DFT results

Calculations on Ti2Sn (P63/mmc) with DFT-r2SCAN yield a unit cell volume of 109.2 Å³, a number of atoms in the cell of 6 and a volume per atom of 18.20 Å³.

Calculations on Co3Ru2Cu2 (C2/m) with DFT-r2SCAN (remark: doubtful) yield a unit cell volume (Z = 2) of 168.3 Å³.